ScMg₂Co (No. 99) was studied in DFT-r2SCAN, where its net magnetization equals 0.087 T and its DOS spin polarization at EF equals 13 %.
Ba₂BiAs (No. 63) was studied in r2SCAN+rVV10, where its second-order elastic constant C11 equals 62.1 GPa, its second-order elastic constant C12 equals 19.1 GPa, its second-order elastic constant C13 equals 21.2 GPa, its second-order elastic constant C22 equals 49.0 GPa, its second-order elastic constant C23 equals 17.9 GPa and its second-order elastic constant C33 equals 65.5 GPa.
Se on Al's site in defect chalcopyrite HgAl2Se4 (I-4) (site 2b at 0 0 0.5) was studied in DFT-HSE06, where its trap level Et − Ev (+/0) equals 1.22 eV, its trap depth Ec − Et (+/0) equals 1.19 eV, its trap level Et − Ev (0/-) equals 1.56 eV and its trap depth Ec − Et (0/-) equals 0.85 eV.
Within DFT-r2SCAN, Ba₂Mg₂CuP₃ (No. 194) is found to have a maximum polar-mode LO frequency ωLO of 368 1/cm.
B3 aluminum monophosphide (carriers: holes) was studied in HSE06 with spin-orbit coupling where it matters, averaged at 300 K, over all directions, where its average hole effective mass (HSE06) equals 0.69 m_e.
Within GAM, YFe₂Si₂ (No. 69) is found to have a V/N of 14.1 Å3/atom.
Cs₈MoAs₁₄O₄ (No. 5) was studied in r2SCAN+rVV10, where its V/N equals 33.7 Å3/atom.
Within DFT-r2SCAN, Sc₆IrTe₂ (No. 189) (remark: has imaginary modes; without LO-TO splitting) is found to have a highest phonon wavenumber at q = 0 (without LO–TO splitting) of 270 1/cm.
Within r2SCAN shifted to the HSE06 gap, CeTh4O10 (R-3m) is found to have a static refractive index n(0) of 2.11, an optical dielectric constant of 4.46, a 589 nm refractive index of 2.17, a long-wavelength birefringence of 0.002, a 589 nm birefringence of 0.006 and a reciprocal dispersive power of 25.
Within DFT-HSE06, AlB2-type chromium diboride is found to have a lowest zone-center optical phonon frequency (negative if imaginary) of 427.8 1/cm.
Within DFT-r2SCAN, Mn₆SiB₂ (No. 71) is found to have a formation energy from the elements of -0.25 eV per atom.
Within rVV10, a two-dimensional crystal of Te₂Se (No. 160) (number of layers: 4) is found to have a cleaving energy of 0.50 J/m2.
Within DFT-r2SCAN, Pd₁₂P₂H₅ (No. 25) is found to have a magnetization M of 0.00 μ_B/atom.
Nb₃SiC (No. 63) was studied in r2SCAN with the coupling to phonons, where its γ (r2SCAN, with SOC correction if any) equals 7.52 mJ/(mol K²).
V2O5 (C2/m) was studied in r2SCAN+rVV10, where its percent a-axis strain at 1% volumetric strain equals -0.09, its Δb/b (%) per 1% ΔV/V equals 0.06 and its percent change in lattice parameter c per 1% change in volume equals 1.03.
Within HSE06 with spin–orbit coupling, BaAg₂GeTe₃S (No. 1) is found to have an electrical conductivity per relaxation time σ/τ of the undoped material in its most conductive direction at 300 K of 4.8e-06 ×10¹⁸ per Ω m s, an electrical conductivity per relaxation time σ/τ of the undoped material in its most conductive direction at 600 K of 0.0069 ×10¹⁸ per Ω m s, an electrical conductivity per relaxation time σ/τ of the undoped material in its most conductive direction at 900 K of 0.098 ×10¹⁸ per Ω m s, a σ2/τ (undoped, 300 K) of 3.5e-06 ×10¹⁸ per Ω m s, a σ2/τ (undoped, 600 K) of 0.0052 ×10¹⁸ per Ω m s and a σ2/τ (undoped, 900 K) of 0.075 ×10¹⁸ per Ω m s.
Within DFT-r2SCAN, Pt₇BiSb₂ (No. 139) is found to have a plasma frequency ωp of 3.59 eV, a Fermi velocity vF (rms) of 5.85 ×10⁵ m/s, a figure of merit ρ0λ of 23.7 ×10⁻¹⁶ Ω m², a plasma frequency along the direction where it is lowest of 3.33 eV, a maximum plasma energy ħω_p of 3.72 eV and a best-axis ρλ of 21.9 ×10⁻¹⁶ Ω m².
ε-iron monosilicide was studied in DFT-r2SCAN, where its formation energy from the elements equals -0.27 eV per atom. Experimentally, it has a formation enthalpy of -0.416 eV/atom (298 K).
Within DFT-r2SCAN, Y₃Rh₂ (No. 164) is found to have a DOS at the Fermi level of 0.55 per eV per atom.
Within r2SCAN+rVV10, C₂₄H₄₆Cl₂P₂Pd (No. 2) is found to have a second-order elastic constant C44 of 10.1 GPa, a second-order elastic constant C55 of 6.1 GPa, a second-order elastic constant C66 of 10.7 GPa, a second-order elastic constant C14 of -2.3 GPa, a second-order elastic constant C15 of -1.7 GPa and a second-order elastic constant C16 of 1.2 GPa.
Within DFT-r2SCAN, AgCdGaTe₂Se (No. 9) (biaxial ε∥ = +1.5%, (100) plane) is found to have a strain-induced change in total energy of 3.276 meV/atom and an average in-plane stress (tensile positive) of 1.218 GPa.
Within r2SCAN+rVV10, trigonal ZrTe₂(0001) on monoclinic La₂SiO₅(101̄) (remark: this method failed a lab check: work of separation) is found to have a separation work of 0.328 J/m2.
Within r2SCAN+rVV10, BiSc₃Te₂ (No. 139) is found to have a DOS at the Fermi level of 0.62 per eV per atom.
Within TM, Zr₃Se₅Te (No. 146) (biaxial ε∥ = -4.5%, (0001) plane) is found to have a mean density of states in a window of roughly ±0.2 eV centred on EF of 0.176 states/eV per atom.
Within DFT-r2SCAN, Pt₉InGa₂ (No. 123) is found to have a real dielectric function ε1(633 nm) of 10 and an imaginary part of the dielectric constant at a wavelength of 633 nm of 42.
Within PBEsol with spin–orbit coupling, HfZrC₂ (No. 123) is found to have a temperature coefficient of resistance (TCR) at 300 K of 0.52 % per K, a specific electrical resistance at 77 K of 0.99 μΩ-cm, a 8 nm wire resistivity at 300 K along the best of three axes of 46 μΩ-cm, a current-weighted carrier mean free path ℓ (300 K) of 24 nm, a Drude momentum relaxation time at 300 K of 31 fs and an electronic heat conductivity λe at 300 K by the Wiedemann–Franz–Lorenz law of 46 W/mK.
MnPdP (No. 59) (spin-parallel state) was studied in MS-PBEl, where its magnetization M equals 0.64 μ_B/atom.
Within HSE06+D3(BJ), TiZrV₂Se₈ (No. 10) (at 1 GPa) is found to have a theoretical energy gap of 0.00 eV.
Within r2SCAN+rVV10, hexagonal TlInS₂(0001) on hexagonal MoSe₂(0001) is found to have a separation work of 0.21 J/m2, a minimum interfacial distance of 3.52 Å and an interface dipole Δ of -0.11 eV.
Within DFT-r2SCAN, La₂Ni₄InSb₃ (No. 115) is found to have a DOS at the Fermi level of 0.48 per eV per atom.
SrAg4F12 (Im-3m) was studied in DFT-r2SCAN, where its ħω_p (intraband, unscreened) equals 3.63 eV, its energy of the lowest plasmon mode equals 3.62 eV, its width of the transparent window on the high-energy side of the plasmon equals 7.89 eV, its plasmonic quality factor −ε1/ε2 at 633 nm equals 3.9, its solar-weighted absorptance of an optically thick sample equals 30 % and its luminous transmittance T_lum for a 10 nm thin film equals 88 %.
Au4Sn3Bi (Cmmm) was studied in DFT-r2SCAN, where its K0 equals 81 GPa.